Crystal & Space group & Functional & Result \\
\hline
Ga$_{8}$S$_{3}$Se$_{5}$ & Cm & PBE+D3(BJ) & unit cell volume 750.8 Å³; number of formula units Z 2 \\
Ge5SSe2Te2 & Cm & DFT-PBEsol & volume of the conventional unit cell 467.4 Å³; number of formula units Z 2 \\
Mo$_{2}$PtRh & Pmmm & DFT-HSE06 & unit-cell volume 58.34 Å³; number of atoms in the cell 4; volume per atom 14.58 Å³ \\
Cu$_{6}$TiY$_{2}$ & P6/mmm & DFT-PBEsol & cell volume V 142.5 Å³; number of atoms in the cell 9 \\
hexagonal gadolinium sesquioxide & P$\bar{3}$m1 & MACE-MPA-0+D3(BJ) (machine-learned potential) & volume of the conventional unit cell (Z = 1) 70.45 Å³ \\
CoNi$_{3}$Si$_{8}$ & Pm$\bar{3}$m & DFT-r2SCAN & unit cell volume 153.2 Å³; number of atoms in the cell 12 \\
Al$_{8}$Cu$_{6}$IrRu & Cmmm & DFT-PBE & volume of the conventional unit cell 430.8 Å³; number of formula units Z 2; volume per atom 13.46 Å³ \\
Al$_{5}$In$_{3}$N$_{4}$P$_{4}$ & Cm & PET-OMat-S (machine-learned potential) & volume of the conventional unit cell 541.0 Å³; number of atoms in the cell 32; volume per atom 16.91 Å³ \\
HfO$_{8}$Zr$_{3}$ & Pmmm & SevenNet-l3i5 (machine-learned potential) & cell volume V 135.1 Å³; number of atoms in the cell 12 \\
ClNNi$_{2}$ & P3m1 & PET-OMat-S (machine-learned potential) & cell volume V (4 atoms) 53.50 Å³; volume per atom 13.37 Å³ \\
BeSe$_{4}$Zn$_{3}$ & P$\bar{4}$3m & r2SCAN-L & volume of the unit cell 171.6 Å³; number of formula units Z 1 \\
As$_{3}$Ca$_{2}$In$_{3}$ & P4mm & DFT-PBEsol & volume of the conventional unit cell 185.3 Å³; number of atoms in the cell 8 \\
AuF$_{3}$Zn & P2$_{1}$/c & DFT-r2SCAN & volume of the unit cell 786.6 Å³; number of formula units Z 12 \\
NiO$_{3}$Zr & R$\bar{3}$ & rigid-ion Morse (force field) & unit-cell volume (hexagonal axes) 352.5 Å³; number of atoms in the cell 30 \\
Ge$_{4}$Ni & P4/nbm & SevenNet-0 (machine-learned potential) & unit-cell volume 175.4 Å³; number of formula units Z 2 \\
SrSnP2O8 & P-3 & BLYP & volume of the conventional unit cell 167.6 Å³; number of formula units Z 1 \\
Eu$_{3}$Fe$_{5}$O$_{12}$ (EuIG) & Ia$\bar{3}$d & BLYP & unit cell volume (Z = 8) 2051 Å³ \\
NiAs-type CuSn & - & MACE-MPA-0 (machine-learned potential) & cell volume 77.47 Å³; number of atoms in the cell 4 \\
CNNbTi & P4/mmm & DFT-r2SCAN & volume of the conventional unit cell 41.73 Å³; number of atoms in the cell 4 \\
RbN$_{3}$ (rubidium azide) & R$\bar{3}$m & PET-MAD-S 1.6 (machine-learned potential) & unit cell volume (hexagonal axes, Z = 3) 284.2 Å³ \\
Y$_{2}$S$_{3}$ (diyttrium trisulfide) & Pnma & r2SCAN+D3(BJ) & unit cell volume (Z = 4) 426.1 Å³ \\
Pd$_{2}$SnY & P6$_{3}$/mmc & DFT-r2SCAN & cell volume V 161.1 Å³; number of formula units Z 2; volume per atom 20.14 Å³ \\
Cs2RuF2Br4 & I4/mmm & DFT-HSE06 & unit cell volume (18 atoms) 615.5 Å³; volume per atom 34.20 Å³ \\
HgSe$_{7}$Zn$_{6}$ & R3m & PET-OMat-S (machine-learned potential) & unit-cell volume (hexagonal axes) 1032 Å³; number of atoms in the cell 42 \\
Au$_{7}$Ir & Fm$\bar{3}$m & DFT (LDA) & conventional cell volume (32 atoms) 526.9 Å³ \\
Hf$_{3}$O$_{8}$Zr & P1 & DFT-PBEsol & volume of the conventional unit cell 136.5 Å³; number of formula units Z 1 \\
WTe$_{2}$ (tungsten(IV) telluride) & Pnma & rVV10 & unit cell volume 324.7 Å³; number of atoms in the cell 12 \\
BaBi$_{2}$CdK$_{2}$ & Pmc2$_{1}$ & r2SCAN+rVV10 & unit cell volume 443.2 Å³; number of atoms in the cell 12 \\
AuCaSnY & F$\bar{4}$3m & DFT-r2SCAN & cell volume 405.9 Å³; number of atoms in the cell 16 \\
CoNiRuSi$_{6}$ & Imm2 & DFT-PBEsol & conventional cell volume 240.6 Å³; number of atoms in the cell 18 \\
Ag$_{2}$AuSb & I4/mmm & DFT-r2SCAN & unit-cell volume (Z = 2) 155.3 Å³; volume per atom 19.41 Å³ \\
Zn7STe6 & R-3m & DFT-r2SCAN & unit cell volume (hexagonal axes, Z = 3) 940.5 Å³ \\